Simulation summary

At the r2SCAN+rVV10 level, 72SnO2-18WO3-10SiO2 glass (mol%) (remark: a learned potential made the glass) shows a dielectric constant (electronic part) of 3.94 and a static dielectric constant κ of 12.7.

At the r2SCAN+rVV10 level, Si0.52La0.25Zr0.23O1.557N0.212 glass (remark: a learned potential made the glass) shows a dielectric constant (electronic part) of 3.55 and a static dielectric constant κ of 13.7.

According to r2SCAN+rVV10, 40HfO2-15.5La2O3-31SrO-13.5Al2O3 glass (mol%) (remark: a learned potential made the glass) has a dielectric constant (electronic part) of 3.64 and a static dielectric constant κ of 17.8.

At the r2SCAN+rVV10 level, 65.3Ga2O3-34.7SiO2 glass (mol%) (remark: a learned potential made the glass) shows a dielectric constant (electronic part) of 3.13 and a static dielectric constant κ of 9.35.

According to r2SCAN+rVV10, Si37Se63 glass (remark: a learned potential made the glass) has a dielectric constant (electronic part) of 4.92 and a static dielectric constant κ of 6.49.

At the r2SCAN+rVV10 level, Zr0.37La0.36Hf0.27O1.56N0.173 glass (remark: a learned potential made the glass) shows a dielectric constant (electronic part) of 4.62 and a static dielectric constant κ of 23.2.

According to r2SCAN+rVV10, amorphous Sb19Ge12Se69 (remark: a learned potential made the glass) has a dielectric constant (electronic part) of 8.44 and a static dielectric constant κ of 16.0.

According to r2SCAN+rVV10, 57ZnO-22SiO2-21SnO2 glass (mol%) (remark: a learned potential made the glass) has a dielectric constant (electronic part) of 3.59 and a static dielectric constant κ of 11.3.

According to r2SCAN+rVV10, 64.6HfO2-11.6Al2O3-10.4Nb2O5-13.4ZrO2 glass (mol%) (remark: a learned potential made the glass) has a dielectric constant (electronic part) of 4.31 and a static dielectric constant κ of 18.2.

At the r2SCAN+rVV10 level, 81TiO2-19Bi2O3 glass (mol%) (remark: a learned potential made the glass) shows a dielectric constant (electronic part) of 5.52 and a static dielectric constant κ of 34.1.

According to r2SCAN+rVV10, 49.2Bi2O3-30.5WO3-10.2Nb2O5-10.2Ta2O5 glass (mol%) (remark: a learned potential made the glass) has a dielectric constant (electronic part) of 4.57 and a static dielectric constant κ of 27.4.

At the r2SCAN+rVV10 level, 40.8Nb2O5-59.2SiO2 glass (mol%) (remark: a learned potential made the glass; the cells have voids) shows a dielectric constant (electronic part) of 3.29 and a static dielectric constant κ of 12.5.